With DFT-r2SCAN, we obtain for Ba2 Ga1 Pt2 (space group C2/c, monoclinic) an electrons per atom (filled shells, Ba 5p) of 6.0, a band centre from the Fermi level (filled shells, Ba 5p) of -13.84 eV, an electrons per atom (filled shells, Pt 5d) of 9.2, a band centre from the Fermi level (filled shells, Pt 5d) of -3.08 eV, an electrons per atom (filled shells, Ga 4s) of 1.5 and a band centre from the Fermi level (filled shells, Ga 4s) of -6.19 eV.
With DFT-HSE06, we obtain for Au1 In1 S2 (space group R3̄m, rhombohedral) a formation energy of -0.5 eV/atom.
With DFT-HSE06, we obtain for iron interstitial migration in gallium(III) arsenide (singly positive, unpaired electrons: 3) (remark: The search reached its limit of time before it had tried every likely hop, so a lower path is likelier than usual) a migration barrier (in all three dimensions) of 0.47 eV.
With DFT-PBEsol, we obtain for O8 Ta2 Zn3 (space group C2/c, monoclinic) a shear modulus of 43 GPa and a Young's modulus of 117 GPa.
With r2SCAN+rVV10, we obtain for Ba₃SiO₅ (110) on ZnSnF₆ (011̄2) a work of separation of 1.63 J/m², a shortest distance across of 1.87 Å and an interface dipole of -3.88 eV.
With DFT-r2SCAN, we obtain for Ni1 Pt4 Si3 Sr2 (space group P4̄m2, tetragonal) a states at the Fermi level of 0.51 per eV per atom.
With HSE06+SOC, we obtain for molybdenum ditelluride (space group P6̄m2, hexagonal) a undoped Seebeck coefficient (600 K) of -264 μV/K and a undoped Seebeck coefficient (900 K) of -176 μV/K.
With DFT-r2SCAN, we obtain for Ag1 Al1 Au1 (space group P6̄m2, hexagonal) an interband ε2 (0.5 eV) of 27, an interband ε2 (0.75 eV) of 42, an interband ε2 (1 eV) of 39, an interband ε2 (1.25 eV) of 28, an interband ε2 (1.5 eV) of 23 and an interband ε2 (2 eV) of 28.
Calculations on Mn1 Sb1 Se4 (space group C2/m, monoclinic) with r2SCAN+rVV10 yield a states at Fermi level with spin-orbit coupling of 0.27 per eV per atom.
With r2SCAN+SOC, we obtain for NiP2Se6 (space group C2) (remark: The undoped crystal's own electrons and holes change the coefficient by 10 μV/K or more up to 10¹⁸ per cm³ at 300 K, up to 10²⁰ at 600 K and up to 10²¹ at 900 K, and the second set's often at heavier doping and lower temperature too. Those values, of which some even have their sign reversed, hang on the gap, and on giving electrons and holes the same relaxation time. r2SCAN usually makes a gap too narrow. HSE06 gives these bands a gap of 0.56 eV) a undoped conductivity over relaxation time (best conducting, 300 K) of 0.096 ×10¹⁸ per Ω m s, a undoped conductivity over relaxation time (best conducting, 600 K) of 1.6 ×10¹⁸ per Ω m s, a undoped conductivity over relaxation time (best conducting, 900 K) of 4.8 ×10¹⁸ per Ω m s, a undoped conductivity over relaxation time (second, 300 K) of 0.063 ×10¹⁸ per Ω m s, a undoped conductivity over relaxation time (second, 600 K) of 1.2 ×10¹⁸ per Ω m s and a undoped conductivity over relaxation time (second, 900 K) of 4.2 ×10¹⁸ per Ω m s.
Calculations on Ir8 Pt1 (space group C2/m, monoclinic) with DFT-PBEsol yield a volume of 14 Å³/atom.
With r2SCAN+rVV10, we obtain for As2 Ge3 P1 (space group C2/m, monoclinic) a volume of 23 Å³/atom.
Calculations on At1 Bi1 Mg1 O6 (space group P312, trigonal) with DFT-r2SCAN yield a quadrupole coupling size (Mg) of 3.01 MHz, a highest NQR line (Mg) of 0.902 MHz, a field gradient Vzz (At) of 4.07 ×10²¹ V/m², a field gradient's asymmetry (At) of 0.00, a field gradient Vzz (O) of 14.6 ×10²¹ V/m² and a field gradient's asymmetry (O) of 0.40.
Calculations on K₃PuO₄(OH)₂·2H₂O (space group P2₁/c, monoclinic) with r2SCAN+U yield a site moments (Pu) of 1.05 μB.
With rVV10, we obtain for epsilon-indium monoselenide (space group P6̄m2, hexagonal) (+3.38% shear strain between [1-100] and [0001]) a lowest optical phonon at the zone centre (negative if imaginary) of 16.56 cm⁻¹.
Calculations on a neutral vacancy on the oxygen sublattice (next to 1 Zr) in La6 O12 Zr1 (space group R3̄, rhombohedral) (38-atom cell) with DFT-r2SCAN yield a density of states within about 0.4 eV of the Fermi level of 0.880 states/eV per atom.
With r2SCAN+rVV10, we obtain for zinc pertechnetate (space group P3̄m1, trigonal) an electron density of states mass of 12 m_e, an effective density of conduction states at 300 K of 1e+21 per cm³, a distance to the next conduction band of 0.00 eV, a hole mass of 3.2 m_e, a hole density of states mass of 7.5 m_e and an effective density of valence states at 300 K of 5.2e+20 per cm³.
Calculations on Ag3 Pt2 Ti3 (space group R3̄m, rhombohedral) with DFT-PBEsol yield a formation energy of -0.2 eV/atom.
Calculations on Ba1 Te4 Tm2 (space group Pnma, orthorhombic) with DFT-HSE06 (remark: 4f levels left out) yield a computed least direct gap of 1.34 eV and a computed band gap with spin-orbit coupling of 1.11 eV.
With DFT-r2SCAN, we obtain for Cr4 Cu1 Ga1 S8 (space group F4̄3m, cubic) a shear modulus of 48.0 GPa, a Young's modulus of 124 GPa, a Poisson ratio of 0.29, a density of 4.04 g/cm³, a hydrostatic bulk modulus of 96.9 GPa and a universal anisotropy index of 0.10.
Calculations on quadruple perovskite BiMn₇O₁₂ (space group Cm, monoclinic) with DFT-HSE06 yield a sizes of the largest moments within atomic spheres (Mn) of 3.41 μB.
Calculations on tetragonal platinum monosulfide with DFT-r2SCAN yield a vibrational free energy (50 K) of 46 meV/atom, a vibrational free energy (100 K) of 42 meV/atom, a vibrational free energy (200 K) of 27 meV/atom, a vibrational free energy (298 K) of 3 meV/atom, a vibrational free energy (600 K) of -112 meV/atom and a vibrational free energy (1000 K) of -322 meV/atom.
With DFT-r2SCAN, we obtain for Ba4 Co2 Cu4 O4 S1 Se3 (space group Amm2, orthorhombic) (remark: doubtful: the cells may be in different spin or electronic states, so their differences needn't come from the stated change) a density of states within about 0.4 eV of the Fermi level of 0.172 states/eV per atom, a spin polarisation near the Fermi level of -60.82 % and an energy of mixing from Ba2Cu2CoO2S2 and Ba2Cu2CoO2Se2 in the I4/mmm structure of -7.418 meV/atom.
Calculations on indium monosulfide (space group R3m, rhombohedral) (at 600 K) with r2SCAN+rVV10 yield a cubic forces at classical thermal displacements percent of harmonic of 27, a four phonon percent of heat carrying phonons scattering of 22 and a tunnelling percent of conductivity of 1.